{"compound": "CsTiSnCl6", "space_group": "#5", "method": "r²SCAN+U+rVV10", "N_V (300 K) [cm⁻³]": 3.4e+20, "separation of the two highest valence bands in the VBM spin channel [eV]": 0.59, "energy offset to the valence-band maximum of the other spin channel [eV]": 0.62}